First-principles data

Calculations on As3Ga3InP (Pmm2, no. 25) with r2SCAN yield a V/N of 23.4 Å³ per atom.
Calculations on electron carriers in As2Ba5OS (Cmc2_1, no. 36) with r2SCAN + spin-orbit coupling (remark: The undoped crystal's own electrons and holes change the coefficient by 10 μV/K or more up to 10¹⁸ per cm³ at 900 K, and the second set's often at heavier doping and lower temperature too. Those values hang on the gap, and on giving electrons and holes the same relaxation time. r2SCAN usually makes a gap too narrow. HSE06 gives these bands a gap of 1.12 eV) yield an absolute Seebeck coefficient S(T = 600 K) at doping level N = 1e+18 cm⁻³ of -507 μV/K, an absolute Seebeck coefficient S(T = 600 K) at doping level N = 1e+19 cm⁻³ of -312 μV/K and an absolute Seebeck coefficient S(T = 600 K) at doping level N = 1e+20 cm⁻³ of -134 μV/K.
Calculations on NaUF4 (P3) with r2SCAN+U yield an enthalpy of formation of -3.67 eV per atom.
With r2SCAN+rVV10, we obtain for AlCsMo2O8 (P-3m1, no. 164) an enthalpy of formation of -2.46 eV per atom.